DFT results

A neutral Au interstitial in AuSn2Sb2 (space group P-1) (30-atom cell) was studied in GGA-PBEsol, where its density of states within about 0.4 eV of the Fermi level equals 0.419 states/eV per atom.
Within GGA-PBEsol, HgSr (space group #221) is found to have a density of states within about 0.4 eV of the Fermi level of 0.657 states/eV per atom, a shear modulus (Hill average) of 17.10 GPa, a Young's modulus (Hill average) of 43.85 GPa, an elastic constant C11 of 50.93 GPa, an elastic constant C12 of 24.96 GPa and an elastic constant C44 of 20.55 GPa.
Within r²SCAN, In substituting for Si (next to 8 Mo and 2 Si) in tetragonal Mo5Si3 (space group I4/mcm) (16.7% In) is found to have a density of states within about 0.4 eV of the Fermi level of 0.548 states/eV per atom.
Within GGA-PBEsol, GaPt3 (space group #140) is found to have a density of states within about 0.4 eV of the Fermi level of 0.537 states/eV per atom, a shear modulus (Hill average) of 73.18 GPa, a Young's modulus (Hill average) of 199.8 GPa, an elastic constant C11 of 370.1 GPa, an elastic constant C12 of 158.5 GPa and an elastic constant C13 of 210.3 GPa.
Cu (space group Fm-3m) was studied in GGA-PBE, where its density of states within about 0.4 eV of the Fermi level equals 0.328 states/eV per atom.
Ag3Rh (space group Pm-3m) was studied in GGA-PBE, where its density of states within about 0.4 eV of the Fermi level equals 0.790 states/eV per atom and its energy of mixing from Rh and Ag in the Fm-3m structure equals 219.5 meV/atom.
cubic CTi was studied in RPBE, where its density of states within about 0.4 eV of the Fermi level equals 0.165 states/eV per atom, its Drude plasma energy (mean over directions) equals 3.578 eV and its resistivity times mean free path, ρλ (mean over directions) equals 23.67 10⁻¹⁶ Ω m².
Within WC, AlO4V2 (space group #227) (relaxed from Fd-3m) is found to have a density of states within about 0.4 eV of the Fermi level of 0.609 states/eV per atom, a spin polarisation near the Fermi level of 44.83 % and a largest spin moment on one atom of 1.731 μB.